PBEsol gives stannite Cu2ZnGeTe4 a volume of the unit cell of 425.4 Å³ and a number of atoms in the cell of 16.
r2SCAN gives double perovskite LiBa2ReO6 [Fm-3m] a unit-cell volume (Z = 4) of 535.9 Å³.
r2SCAN predicts that BaSrCa2P2O [I4mm] has a conventional cell volume (Z = 2) of 345.5 Å³.
LDA predicts that zinc-blende SiGe [F-43m] has a cell volume of 168.9 Å³ and a number of formula units Z of 4.
rev-vdW-DF2 predicts that ordered GeSe0.5S0.5 [Pm] has a conventional cell volume of 90.80 Å³ and a number of atoms in the cell of 4.
PBEsol predicts that Si3Ge [Fm-3m] has a unit cell volume of 246.9 Å³ and a number of formula units Z of 4.
PBEsol predicts that Sr3PBr3 [Pm-3m] has a conventional cell volume (Z = 1) of 230.1 Å³ and a volume per atom of 32.88 Å³.
LAK gives Ag [Im-3m] a cell volume V (2 atoms) of 39.18 Å³ and a volume per atom of 19.59 Å³.
r2SCAN+D3(BJ) gives MgOBr [C2/m] a unit cell volume of 207.1 Å³, a number of atoms in the cell of 12 and a volume per atom of 17.26 Å³.
r2SCAN+D4 predicts that Mg2CdZnTe4 [I-4] has a volume of the unit cell (16 atoms) of 518.2 Å³.
HSEsol gives Pb15GdPS15 [I4mm] a unit-cell volume (Z = 2) of 1642 Å³.
PBE gives Sc2LuAlO6 [R3] a conventional cell volume (hexagonal axes, 30 atoms) of 343.3 Å³ and a volume per atom of 11.44 Å³.
PET-OMat-S (machine-learned potential) gives Ru2Al3 [Fmmm] a cell volume V of 276.9 Å³, a number of formula units Z of 4 and a volume per atom of 13.84 Å³.
LDA gives PbCd5S3Se3 [Cm] a unit cell volume (24 atoms) of 647.9 Å³ and a volume per atom of 27.00 Å³.
r2SCAN+U predicts that VB2O4 [C2/c] has a volume of the unit cell (28 atoms) of 224.6 Å³.
MACE-MPA-0 (machine-learned potential) predicts that MoCu [R-3m] has a unit cell volume (hexagonal axes) of 84.73 Å³ and a number of formula units Z of 3.
MACE-MPA-0 (machine-learned potential) predicts that hexagonal gadolinium oxide has a cell volume V (Z = 1) of 72.17 Å³.
EAM (force field) predicts that MgAg2Al [Fm-3m] has a volume of the unit cell of 298.1 Å³, a number of formula units Z of 4 and a volume per atom of 18.63 Å³.
r2SCAN gives Ta5Nb3Pt2 [Amm2] a cell volume of 348.5 Å³, a number of formula units Z of 2 and a volume per atom of 17.42 Å³.
MACE-MPA-0 (machine-learned potential) gives ZrSnO4 [Pc] a cell volume V (12 atoms) of 147.5 Å³.
SevenNet-l3i5 (machine-learned potential) gives PbSnSe2 [R-3m] a cell volume V (hexagonal axes, Z = 3) of 347.3 Å³ and a volume per atom of 28.94 Å³.
PET-OMat-S (machine-learned potential) predicts that Pd2B [I4/mcm] has a unit cell volume (12 atoms) of 143.7 Å³.
PET-OMat-S (machine-learned potential) gives TiWCN [P3m1] a unit cell volume of 41.23 Å³, a number of atoms in the cell of 4 and a volume per atom of 10.31 Å³.
BLYP gives rubidium carbonate [P2_1/c] (remark: it relaxed far from the starting structure) a cell volume V of 486.2 Å³ and a number of atoms in the cell of 24.
r2SCAN predicts that NiFeSnS4 [P2/m] has a unit cell volume of 126.9 Å³ and a number of atoms in the cell of 7.
optPBE-vdW gives Li3AgLu4Te8 [P-3m1] a volume of the conventional unit cell of 451.9 Å³, a number of formula units Z of 1 and a volume per atom of 28.24 Å³.
r2SCAN predicts that CuHg2AlSe4 [Pmn2_1] has a unit-cell volume of 405.3 Å³, a number of formula units Z of 2 and a volume per atom of 25.33 Å³.
PBE predicts that CsKIBr [Pmmn] has a cell volume V of 472.1 Å³ and a number of formula units Z of 2.
r2SCAN gives ZrPdAl5 [P4/mmm] a unit cell volume of 119.8 Å³, a number of formula units Z of 1 and a volume per atom of 17.12 Å³.
PET-OMat-S (machine-learned potential) gives RuIr2Cu [P4/mmm] a cell volume (4 atoms) of 54.95 Å³ and a volume per atom of 13.74 Å³.
SevenNet-0+D3(BJ) (machine-learned potential) gives Zn6Se2Te3S [P1] a unit cell volume (Z = 1) of 297.7 Å³.
SevenNet-0 (machine-learned potential) gives YGe [P2_1/m] a volume of the conventional unit cell (4 atoms) of 92.25 Å³ and a volume per atom of 23.06 Å³.